First-principles data

| crystal | symmetry | case | method | E$_{CBM}$ − E$_{VBM}$ of the bands used (HSE06+SOC) [eV] |
|---|---|---|---|---|
| Ba$_2$AuBi | Fm$\bar{3}$m | - | r²SCAN's bands fitted to HSE06's (with spin-orbit coupling) | 0.56 |
| GaAlSb$_2$ | P$\bar{4}$m2 | temperature: 300, bands: hse06, carriers: electrons, doping: 19 | r²SCAN's bands fitted to HSE06's (with spin-orbit coupling) | 1.23 |
| Ga2Se5 | C2 | temperature: 900, bands: hse06, carriers: holes, doping: 19 | r²SCAN's bands fitted to HSE06's (with spin-orbit coupling) | 2.29 |
| Cu2AgSnP7 | P21 | - | r²SCAN's bands fitted to HSE06's (with spin-orbit coupling) | 1.17 |
| monoclinic GaTe | C2/m | - | r²SCAN's bands fitted to HSE06's (with spin-orbit coupling) | 1.61 |
| Se$_5$S | C2 | temperature: 600, bands: hse06, carriers: holes, doping: 19 | r²SCAN's bands fitted to HSE06's (with spin-orbit coupling) | 1.78 |
| Cu$_2$ZrSe$_2$S | C2/m | - | r²SCAN's bands fitted to HSE06's (with spin-orbit coupling) | 1.15 |
| FeSi-type RuSi | P213 | - | r²SCAN's bands fitted to HSE06's (with spin-orbit coupling) | 0.64 |